[a thermal average over PBEsol's bands (fitted to HSE06's)] Na3AlAs2 [Ibam, #72]: electron conductivity mass m*_c from the HSE06 band structure = 0.177 m_0